compound & symmetry & case & theory & result \\
\hline
Na2CdZn3AlGaS8 & P1 & on the lattice of Ag2CdZn3AlGaS8 & hybrid DFT (HSE06) & calculated E$_{g}$ 3.79 eV \\
rhombohedral Li$_{3}$VO$_{4}$·6H$_{2}$O & R3 & - & DFT (r2SCAN) & avg. Bader charge (Li) 0.90 e; avg. Bader charge (V) 2.25 e; avg. Bader charge (O) -1.26 e; avg. Bader charge (H) 0.63 e \\